DFT results

tetragonal Cu₂WSe₄ (space group P4̄2m, no. 111) | r2SCAN and r2SCAN+rVV10 (remark: signs depend on the cell's orientation) | ionic part of the EO coefficient r41: 0.00 pm/V | ionic part of the EO coefficient r63: 0.36 pm/V